r²SCAN+rVV10 with HSE06 band edges gives P-3m1 CaMg2As2(0001) on C2/c BiVO4(010) a valence offset (film less substrate) of 2.78 eV and a conduction offset (film less substrate) of 1.49 eV. r²SCAN+rVV10 with HSE06 band edges gives the orthorhombic TiP<sub>2</sub>S<sub>6</sub>(100)/cubic Si(100) interface a valence offset (film less substrate) of -1.39 eV and a conduction offset (film less substrate) of -0.18 eV. r²SCAN+rVV10 with HSE06 band edges gives the cubic CuI(111)A/orthorhombic Ag<sub>2</sub>BaSnS<sub>4</sub>(100) interface a valence offset (film less substrate) of -0.612 eV and a conduction offset (film less substrate) of 0.623 eV. r²SCAN+rVV10 with HSE06 band edges gives F-43m BN(110) on P63mc InN(10-10) a valence offset (film less substrate) of -0.73 eV and a conduction offset (film less substrate) of 4.37 eV. r²SCAN+rVV10 with HSE06 band edges predicts that the monoclinic Ta<sub>2</sub>O<sub>5</sub>(100)/rhombohedral Ga<sub>2</sub>O<sub>3</sub>(01-12) interface has a valence offset (film less substrate) of 0.273 eV and a conduction offset (film less substrate) of 0.325 eV. r²SCAN+rVV10 with HSE06 band edges predicts that the cubic Xe(110)/TiO<sub>2</sub>(101) (I4<sub>1</sub>/amd) interface has a valence offset (film less substrate) of 0.40 eV and a conduction offset (film less substrate) of 3.77 eV. r²SCAN+rVV10 with HSE06 band edges predicts that the cubic SrS(100)/zircon-type TaBO<sub>4</sub>(110) interface has a valence offset (film less substrate) of 3.99 eV and a conduction offset (film less substrate) of 2.11 eV. r²SCAN+rVV10 with HSE06 band edges gives the orthorhombic PtO<sub>2</sub>(010)/rhombohedral LaAlO<sub>3</sub>(10-14) interface a valence offset (film less substrate) of 1.36 eV and a conduction offset (film less substrate) of -1.77 eV. r²SCAN+rVV10 with HSE06 band edges predicts that P-31m CdAs2O6(10-11) on Fm-3m Rb2S(110) has a valence offset (film less substrate) of -1.91 eV and a conduction offset (film less substrate) of -0.650 eV. r²SCAN+rVV10 with HSE06 band edges gives the perovskite GdScO<sub>3</sub>(100)/orthorhombic GeSe(001) interface (remark: 4f levels left out) a valence offset (film less substrate) of -2.50 eV and a conduction offset (film less substrate) of 2.45 eV. r²SCAN+rVV10 with HSE06 band edges gives the cubic Li<sub>2</sub>Se(111)/SiO<sub>2</sub>(110) (I-42d) interface a valence offset (film less substrate) of 3.59 eV and a conduction offset (film less substrate) of -0.557 eV. r²SCAN+rVV10 with HSE06 band edges predicts that the cubic KBr(100)/orthorhombic YF<sub>3</sub>(010) interface has a valence offset (film less substrate) of 3.96 eV and a conduction offset (film less substrate) of -0.839 eV.